First-principles data

When Na6CoSe4 in P63mc is calculated with DFT (r2SCAN), the energy above hull is 0.0 meV/atom, the cohesive energy is 3.04 eV/atom and the density is 3.22 g/cm³.

When Mg3Y2Cu in R-3m is calculated with DFT (r2SCAN), the density of states within about 0.4 eV of the Fermi level is 0.815 states/eV per atom.

We ran DFT (r2SCAN) on Nb3Au2 in #139 and found that its nearest neighbours (Au–Au) is 2.83 Å and its nearest neighbours (Nb–Nb) is 2.83 Å.

We ran r2SCAN with HSE06 band edges on a Se atom occupying an As lattice site in IrSbAs in #14 (remark: further charges may be stable) and found that its emission width at 300 K (hole capture at charge -1) is 0.28 eV.

When Y2Ge in Cmcm is calculated with DFT (r2SCAN), the magnetic moment is 0.00 μB per atom.

We ran DFT-PBEsol on In5As4P in #44 and found that its volume is 27.6 Å³ per atom.

When Sc2MnRu5Si2 in P4/mbm is calculated with DFT (r2SCAN), the nearest neighbours (Ru–Si) is 2.34 Å, the nearest neighbours (Mn–Ru) is 2.61 Å and the nearest neighbours (Sc–Si) is 2.71 Å.

When electron carriers in Ca4GeS5 in #79 is calculated with HSE06+SOC, the Seebeck coefficient at 600 K (doping 1e+18 per cm³) is -596 μV/K, the Seebeck coefficient at 600 K (doping 1e+19 per cm³) is -399 μV/K, the Seebeck coefficient at 600 K (doping 1e+20 per cm³) is -211 μV/K and the Seebeck coefficient at 600 K (doping 1e+21 per cm³) is -88 μV/K.

We ran hybrid DFT (HSE06) on the (11-20) surface plane of BaIrGaO6 in #149 (5.2 Å slab) and found that its surface electron affinity is 4.77 eV.

We ran DFT-PBEsol on TaZn3 in #187 and found that its elastic constant C13 is 72.71 GPa, its elastic constant C33 is 223.4 GPa, its elastic constant C44 is 62.57 GPa, its Poisson's ratio (Hill average) is 0.354, its longitudinal speed of sound in a polycrystal is 4.106 km/s and its transverse speed of sound in a polycrystal is 1.952 km/s.

When Na3InU3Se8 in R-3m is calculated with r2SCAN+rVV10, the field gradient Vzz (Na) is 0.16 ×10²¹ V/m², the field gradient's asymmetry (Na) is 0.74, the quadrupole coupling size (Na) is 0.396 MHz, the highest NQR line (Na) is 0.215 MHz, the field gradient Vzz (In) is -0.90 ×10²¹ V/m² and the field gradient's asymmetry (In) is 0.00.

We ran Boltzmann equation in PET-MAD, on a structure that the potential relaxed and DFT didn't on Li2SiS3 in #44 (temperature: 300) and found that its share of the lattice thermal conductivity that is tunnelling between modes at 300 K by the Boltzmann equation in a learned potential is 0.93 %, its share of the heat-carrying phonons' scattering that is by four-phonon collisions at 300 K by the Boltzmann equation in a learned potential is 13.1 %, its free path beyond which half of the heat is carried at 300 K by the Boltzmann equation in a learned potential is 72.9 nm, its lattice thermal conductivity along a at 300 K by the Boltzmann equation in a learned potential is 23.39 W/(m K), its lattice thermal conductivity along b at 300 K by the Boltzmann equation in a learned potential is 8.68 W/(m K) and its lattice thermal conductivity along c at 300 K by the Boltzmann equation in a learned potential is 9.70 W/(m K).